ordered SrMg0.75Hg0.25 (space group Im-3m) by r2SCAN -> net moment 0.0 μB per atom
HoCuS2 (space group Pnma) by r2SCAN (remark: 4f moments left out) -> net moment 0.0 μB per atom
Rb3Ba (space group R-3m) by r2SCAN -> net moment 0.0 μB per atom
Cs2BaO2 (space group Pbcn) by r²SCAN+rVV10 -> net moment 0.0 μB per atom
Zr3AlN (space group Cmcm) by r2SCAN -> net moment 0.0 μB per atom
KAu5 (space group P6/mmm) by r2SCAN -> net moment 0.0 μB per atom
CaNiC2 (space group P41) by PBE -> net moment 0.0 μB per atom
Ba2SiO4 (space group Imm2) by HSE06 -> net moment 0.0 μB per atom
K2MoCl6 (space group I4/mmm) by r²SCAN+U+rVV10 -> net moment 0.0 μB per atom
PbAuSe3 (space group I4/mcm) by r²SCAN+rVV10 -> net moment 0.0 μB per atom
GaGeTe (space group R-3m) by rev-vdW-DF2 -> net moment 0.0 μB per atom
Li2BaSiTe4 (space group I-42m) by r2SCAN -> net moment 0.0 μB per atom
SrMgBi2 (space group I4/mmm) by r²SCAN+rVV10 -> net moment 0.0 μB per atom
Cu3Ni2S12 (space group P2/m) by r²SCAN+rVV10 (remark: the magnetic order is undecided) -> net moment 0.1 μB per atom
Sc2Mn3Be (space group Pmma) by r2SCAN -> net moment 0.0 μB per atom
Na3NbSe4 (space group Pmn21) by r²SCAN+rVV10 -> net moment 0.0 μB per atom